| Formula | Symmetry | Theory | Wavelength of the reflectance dip [nm] | R at the reflectance dip [%] |
|---|---|---|---|---|
| Sr<sub>4</sub>RhCu<sub>3</sub> | Pmm2, no. 25 | r²SCAN | 420 | 44 |
| CrMnRhGe | F-43m | r²SCAN | 480 | 42 |
| Zr<sub>4</sub>C<sub>3</sub>N | R-3m, no. 166 | r²SCAN | 670 | 28 |
| CaAg<sub>2</sub>Ga<sub>3</sub> | C2/m, no. 12 | r²SCAN | 520 | 63 |
| Ti4CuInC2 | P-6m2 | r²SCAN | 600 | 44 |
| Mg<sub>3</sub>V<sub>2</sub>Al<sub>18</sub> | Fd-3m, no. 227 | r²SCAN | 600 | 65 |
| Sr<sub>3</sub>Cu<sub>4</sub>Ga<sub>4</sub> | I-43m, no. 217 | r²SCAN | 660 | 56 |
| PaGe3 | Pm-3m | r²SCAN | 480 | 54 |
| Mn<sub>3</sub>Co | Immm, no. 71 | r²SCAN | 740 | 49 |
| SrLa2Se3 | P-3m1 | r2SCAN+rVV10 | 410 | 11 |
| AuZnSn2 | R3m | r²SCAN | 690 | 71 |
| Ca<sub>5</sub>YGa<sub>6</sub> | Immm, no. 71 | r²SCAN | 500 | 57 |
| BaZn<sub>2</sub>GaP | I4mm, no. 107 | r²SCAN | 720 | 44 |
| Zr<sub>2</sub>AgZn<sub>16</sub> | R3m, no. 160 | r²SCAN | 540 | 50 |
| CrFe3 | Immm | r²SCAN | 520 | 54 |
| HfZr<sub>4</sub>N<sub>6</sub> | Cmcm, no. 63 | r²SCAN | 560 | 15 |
| neodymium diselenide (NdSe<sub>2</sub>) | P4/nmm, no. 129 | r²SCAN | 510 | 16 |
| Sc<sub>4</sub>HfPd<sub>5</sub> | P4/mmm, no. 123 | r²SCAN | 440 | 20 |
| Ca<sub>3</sub>Bi<sub>2</sub>O | Cmcm, no. 63 | r2SCAN+rVV10 | 460 | 25 |
| Sb<sub>2</sub>Br<sub>9</sub> | P-3m1, no. 164 | r2SCAN+rVV10 | 520 | 7 |
| SrY3Mg4 | P4/mmm | r²SCAN | 390 | 45 |
| Y3Ni2Al6 | Im-3m | r²SCAN | 550 | 50 |
| Ba<sub>2</sub>IrSbN | P4/mmm, no. 123 | r2SCAN+rVV10 | 510 | 31 |
| RuIrZnGa | F-43m, no. 216 | r²SCAN | 600 | 32 |